Zr<sub>2</sub>HfTi (space group P4/mmm, no. 123) by r2SCAN -> unit cell volume 86.56 Å³, number of formula units Z 1
Sn<sub>3</sub>In<sub>5</sub>AuCu<sub>3</sub> (space group Cm, no. 8) by r2SCAN -> volume of the conventional unit cell 527.6 Å³, number of atoms in the cell 24
MoW (space group Cmmm, no. 65) by r2SCAN -> volume of the unit cell 63.34 Å³, number of formula units Z 2
orthorhombic TiNiSi (space group Pnma) by PET-OMat-S (machine-learned potential) -> volume of the unit cell 158.2 Å³, number of formula units Z 4
ZrK<sub>2</sub>Cl<sub>4</sub>Br<sub>2</sub> (space group I4/m, no. 87) by LDA -> unit cell volume (18 atoms) 473.7 Å³
GaBi<sub>3</sub>Se<sub>6</sub> (space group Pm, no. 6) by r²SCAN+rVV10 -> volume of the conventional unit cell (40 atoms) 1157 Å³, volume per atom 28.92 Å³
Cr<sub>4</sub>In<sub>2</sub>Cu<sub>3</sub>Se<sub>12</sub> (space group C2/m, no. 12) by r2SCAN -> unit cell volume 1794 Å³, number of formula units Z 4
Sn<sub>2</sub>Mn<sub>2</sub>Ca (space group I4/mmm, no. 139) by PET-OMat-S (machine-learned potential) -> unit cell volume (10 atoms) 233.3 Å³